Calculated properties

## FrAg5Cl6 (C2/m, No. 12)
r2SCAN+rVV10 results
E_f: -0.88 eV/atom

## Ba2PdAg3Bi4 (P-4m2, No. 115)
r2SCAN+rVV10 results
occupation n_5p per Ba atom: 6.0
DOS-weighted average of E − E_F over occupied Ba 5p states: -13.96 eV
occupation n_4d per Pd atom: 9.5
DOS-weighted average of E − E_F over occupied Pd 4d states: -2.55 eV
occupation n_4d per Ag atom: 9.8
DOS-weighted average of E − E_F over occupied Ag 4d states: -5.10 eV

## EuZn2 (Imma, No. 74)
r²SCAN results
shortest Zn–Zn bond length: 2.63 angstrom
d_NN(Eu–Zn): 3.13 angstrom

## double perovskite Ca3WO6(10-1) with a monoclinic TiS3(10-1) overlayer
r2SCAN+rVV10 results
work of separation: 0.74 J m-2
d_min (film–substrate): 1.80 angstrom
interfacial dipole energy: 0.80 eV

## Ca2ZnN2 (I4/mmm, No. 139)
r²SCAN results
electron polaron coupling constant α: 2.00
electron polaron binding energy E_p: 120 meV
α_h: 1.65
E_bind of the hole polaron: 98 meV
polaron-renormalized hole effective mass: 1.5 m₀

## ferroelectric orthorhombic HfO2, (Mg_Hf–Sc_Hf) defect complex
HSE06 results
remark: the host may rearrange around Mg_Hf(+1)
E_bind (Mg_Hf^• + Sc_Hf′ ⇌ (Mg_Hf–Sc_Hf)^×, energy cost of separating the pair): 0.93 eV

## W(110) on CaTiO3(001) (orthorhombic perovskite structure)
r2SCAN+rVV10 results
remark: this method failed a lab check: a work of adhesion's change between two substrates
work of separation: 1.97 J m-2
adhesion energy W_ad (capped at twice the metal's surface energy): 1.97 J m-2
contact angle (CA): 120 deg

## CdZnSe2 (P3m1), Se vacancy, site 1b at 1/3 2/3 0.85
HSE06 results
remark: further charges may be stable
charge-state transition level (2+/0) referenced to the VBM: 0.57 eV
charge-state transition level (2+/0) under the CBM: 1.19 eV

## NbCrCo (Amm2, No. 38)
r²SCAN results
density of states at the Fermi level: 0.90 per eV per atom

## monoclinic PrAl3(BO3)4
r²SCAN results
K/G: 2.26
P-wave velocity V_P: 8.73 km s⁻¹
transverse speed of sound: 4.61 km s⁻¹
average sound velocity: 5.15 km s⁻¹
Debye temperature T_D: 730 K
minimum lattice thermal conductivity: 2.3 W/m·K

## ZnGa2Te3S (P1), at 600 K
r2SCAN+rVV10 results
phonon frequency at which cumulative κ_lat reaches 50% of the total: 36 1/cm
phonon frequency at which cumulative κ_lat reaches 90% of the total: 64 1/cm

## RbPbHgBr5 (C2/c, No. 15)
r2SCAN+rVV10 results
principal component of the electric field gradient at the rubidium site: 3.58 ×10²¹ V/m²
Rb quadrupolar asymmetry parameter η_Q: 0.08
absolute value of the nuclear quadrupole coupling constant of rubidium: 11.5 MHz
maximum rubidium nuclear quadrupole resonance (NQR) frequency: 5.78 MHz
principal component of the electric field gradient at the lead site: -18.8 ×10²¹ V/m²
Pb quadrupolar asymmetry parameter η_Q: 0.04

## Tl2PdPt3S6 (P-3m1, No. 164)
r²SCAN results
electron band mass: 0.36 m₀

## YCuAuSi2 (I-4m2, No. 119)
r²SCAN results
real part of the dielectric constant at a wavelength of 633 nm: 0.68
imaginary part of the dielectric function at 633 nm: 17

## SrMnAl9 (P6_3/mmc, No. 194)
r²SCAN results
principal component of the electric field gradient at the strontium site: -1.87 ×10²¹ V/m²
Sr quadrupolar asymmetry parameter η_Q: 0.00
absolute value of the nuclear quadrupole coupling constant of strontium: 13.8 MHz
maximum strontium nuclear quadrupole resonance (NQR) frequency: 2.30 MHz
principal component of the electric field gradient at the manganese site: -2.48 ×10²¹ V/m²
Mn quadrupolar asymmetry parameter η_Q: 0.00

## Y12Ni5Al (Immm, No. 71)
r²SCAN results
C11: 97.3 GPa
C12: 33.4 GPa
C13: 42.6 GPa
C22: 96.9 GPa
C23: 36.8 GPa
C33: 106 GPa